{"compound": "monoclinic MnNb3O8", "space_group": "Cm, #8", "method": "r2SCAN+U", "EFG tensor eigenvalue Vzz for Mn [×10²¹ V/m²]": 1.31, "asymmetry parameter of the electric field gradient at Mn": 0.23, "absolute value of eQV_zz/h at the manganese nucleus [MHz]": 10.4, "Mn NQR frequency ν_NQR (highest line) [MHz]": 3.10}
{"compound": "monoclinic LiBaPu2Br8", "space_group": "P2/m, #10", "method": "r2SCAN+rVV10", "cell volume per atom [Å³ per atom]": 35}